DFT results

formula; symmetry; case; functional; total spin moment for q = +1 [μ_B]
monoclinic HfO2; #14; complex formed by interstitial lithium and zirconium incorporated on the hafnium sublattice (Li_i–Zr_Hf); HSE06; 0